Computed values

r²SCAN+rVV10 predicts that the rock-salt PaN(111)/cuprite Cu₂O(111) interface (remark: this method failed a lab check: work of separation) has a work per unit area to separate the interface into two free surfaces of 5.06 J m-2.
r²SCAN+rVV10 predicts that Pm-3m SrTiO3(110) on P63/mmc InGaO3(11-20) has a work per unit area to separate the interface into two free surfaces of 1.55 J m-2, a shortest interatomic distance across the interface of 1.91 angstrom and an interface dipole potential of 0.50 eV.
r²SCAN+rVV10 predicts that R-3m TlBiS2(0001) on R-3m NaInSe2(01-12) has a work per unit area to separate the interface into two free surfaces of 0.361 J m-2, a shortest interatomic distance across the interface of 3.54 angstrom and an interface dipole potential of -1.20 eV.
r²SCAN+rVV10 predicts that the monoclinic Pt₅Se₄(001)/tetragonal ZnSnP₂(110) interface (remark: this method failed a lab check: work of separation) has a work per unit area to separate the interface into two free surfaces of 0.990 J m-2.
r²SCAN+rVV10 gives P63/mmc Ti2AlN(0001) on P6322 BaAl2O4(0001) (remark: this method failed a lab check: work of separation) a work per unit area to separate the interface into two free surfaces of 2.35 J m-2.
r²SCAN+rVV10 gives the tetragonal FePt(001)/cubic ZnAl₂O₄(110) interface, coincidence cell 2 (remark: this method failed a lab check: work of separation) a work per unit area to separate the interface into two free surfaces of 2.09 J m-2.
r²SCAN+rVV10 predicts that the tetragonal AlInAs₂(100) [zincblende (110)]/orthorhombic CaB₂O₄(001) interface has a work per unit area to separate the interface into two free surfaces of 0.66 J m-2, a shortest interatomic distance across the interface of 1.81 angstrom and an interface dipole potential of 1.32 eV.
r²SCAN+rVV10 predicts that Pd(111) on Ta2O5(110) (B-type pentoxide structure) (remark: this method failed a lab check: a work of adhesion's change between two substrates) has a reversible work per unit area to separate the interface into two free surfaces of 1.23 J m-2, a min(W_sep, 2γ_metal) of 1.23 J m-2 and an equilibrium contact angle of 110 °.
r²SCAN+rVV10 gives the tetragonal CuAlS₂(110)/tetragonal HgCdTe₂(112) [zincblende (110)] interface a work per unit area to separate the interface into two free surfaces of 0.27 J m-2, a shortest interatomic distance across the interface of 2.48 angstrom and an interface dipole potential of 0.63 eV.
r²SCAN+rVV10 gives the hexagonal ZnO(0001)A/hexagonal WSe₂(0001) interface a work per unit area to separate the interface into two free surfaces of 0.54 J m-2, a shortest interatomic distance across the interface of 2.76 angstrom and an interface dipole potential of 0.55 eV.
r²SCAN+rVV10 predicts that the rutile RuO₂(100)/double perovskite Ca₃WO₆(010) interface (remark: this method failed a lab check: work of separation) has a work per unit area to separate the interface into two free surfaces of 2.31 J m-2.
r²SCAN+rVV10 gives the zircon-type HfSiO₄(100)/trigonal Ho₂O₂Se(0001) interface a work per unit area to separate the interface into two free surfaces of 0.59 J m-2, a shortest interatomic distance across the interface of 2.37 angstrom and an interface dipole potential of -0.22 eV.
r²SCAN+rVV10 predicts that F-43m GaAs(111)A on R3m InSe(0001), fit 2 has a work per unit area to separate the interface into two free surfaces of 0.370 J m-2, a shortest interatomic distance across the interface of 2.99 angstrom and an interface dipole potential of 0.227 eV.
r²SCAN+rVV10 gives the orthorhombic Ru₂Si(001)/ilmenite-type CaSnO₃(10-14) interface (remark: this method failed a lab check: work of separation) a work per unit area to separate the interface into two free surfaces of 1.99 J m-2.
r²SCAN+rVV10 gives the cubic CsF(110)/cubic La₂Hf₂O₇(110) interface a work per unit area to separate the interface into two free surfaces of 0.64 J m-2, a shortest interatomic distance across the interface of 2.09 angstrom and an interface dipole potential of -1.41 eV.
r²SCAN+rVV10 predicts that the cubic BeSe(100)/orthorhombic P₂O₅(100) interface has a work per unit area to separate the interface into two free surfaces of 0.31 J m-2, a shortest interatomic distance across the interface of 1.69 angstrom and an interface dipole potential of 1.64 eV.
r²SCAN+rVV10 gives the cubic ZrRh₃(100)/tetragonal YSi₂(001) interface a work per unit area to separate the interface into two free surfaces of 6.13 J m-2, a shortest interatomic distance across the interface of 2.30 angstrom and a work function of the film minus that of the substrate of 0.33 eV.
r²SCAN+rVV10 predicts that Cmc21 BaMgF4(010) on I-42d CuAlTe2(110) has a work per unit area to separate the interface into two free surfaces of 0.63 J m-2, a shortest interatomic distance across the interface of 1.82 angstrom and an interface dipole potential of -1.48 eV.
r²SCAN+rVV10 predicts that the rhombohedral NiTiO₃(0001)/rhombohedral Bi₂Se₃(0001) interface has a work per unit area to separate the interface into two free surfaces of 0.55 J m-2, a shortest interatomic distance across the interface of 2.63 angstrom and an interface dipole potential of 0.09 eV.
r²SCAN+rVV10 gives the rhombohedral RbSmS₂(10-14)/tetragonal Si₃Ge(210) [diamond structure (310)] interface a work per unit area to separate the interface into two free surfaces of 0.64 J m-2, a shortest interatomic distance across the interface of 2.24 angstrom and an interface dipole potential of -1.33 eV.
r²SCAN+rVV10 gives Pm-3m LaSn3(110) on Ia-3 La2O3(110) (remark: this method failed a lab check: work of separation) a work per unit area to separate the interface into two free surfaces of 0.95 J m-2.
r²SCAN+rVV10 gives the cubic ZrC(100)/monoclinic Y₂MoO₆(110) interface (remark: this method failed a lab check: work of separation) a work per unit area to separate the interface into two free surfaces of 1.23 J m-2.
r²SCAN+rVV10 gives the tetragonal HfO₂(100)/TiO₂(110) [P4₂/mnm] interface a work per unit area to separate the interface into two free surfaces of 1.47 J m-2, a shortest interatomic distance across the interface of 1.73 angstrom and an interface dipole potential of -1.46 eV.
r²SCAN+rVV10 gives the B2 YAg(111)/cubic CoSi₂(111) interface a work per unit area to separate the interface into two free surfaces of 2.77 J m-2, a shortest interatomic distance across the interface of 2.51 angstrom and a work function of the film minus that of the substrate of -1.70 eV.
r²SCAN+rVV10 gives the monoclinic MgWO₄(010)/InSe(0001) [P-6m2] interface a work per unit area to separate the interface into two free surfaces of 0.28 J m-2, a shortest interatomic distance across the interface of 3.18 angstrom and an interface dipole potential of -0.03 eV.
r²SCAN+rVV10 gives I4/mmm In(110) on Cmcm BaPd(010) a work per unit area to separate the interface into two free surfaces of 1.36 J m-2, a shortest interatomic distance across the interface of 2.70 angstrom and a work function of the film minus that of the substrate of 1.91 eV.
r²SCAN+rVV10 gives the α-Ga(001)/cubic Pd₃Sn(110) interface a work per unit area to separate the interface into two free surfaces of 3.08 J m-2, a shortest interatomic distance across the interface of 2.46 angstrom and a work function of the film minus that of the substrate of -0.06 eV.
r²SCAN+rVV10 gives the orthorhombic Si₂N₂O(110)/orthorhombic Ag₂O₃(010) interface a work per unit area to separate the interface into two free surfaces of 3.02 J m-2, a shortest interatomic distance across the interface of 1.25 angstrom and an interface dipole potential of -0.24 eV.
r²SCAN+rVV10 gives the spinel Mg₂GeO₄(111)/orthorhombic TiP₂S₆(100) interface a work per unit area to separate the interface into two free surfaces of 0.921 J m-2, a shortest interatomic distance across the interface of 1.59 angstrom and an interface dipole potential of 0.728 eV.
r²SCAN+rVV10 predicts that P-31m BaSb2O6(10-12) on I4/mmm Ba4Sb2O(001) has a work per unit area to separate the interface into two free surfaces of 1.56 J m-2, a shortest interatomic distance across the interface of 2.51 angstrom and an interface dipole potential of 1.53 eV.
r²SCAN+rVV10 gives the rhombohedral PdCoO₂(01-12)/cubic NbO(110) interface a work per unit area to separate the interface into two free surfaces of 2.76 J m-2, a shortest interatomic distance across the interface of 1.93 angstrom and a work function of the film minus that of the substrate of 2.60 eV.
r²SCAN+rVV10 predicts that Fm-3m BaF2(110) on Cmcm Ta3N5(001) has a work per unit area to separate the interface into two free surfaces of 1.07 J m-2, a shortest interatomic distance across the interface of 2.05 angstrom and an interface dipole potential of -2.28 eV.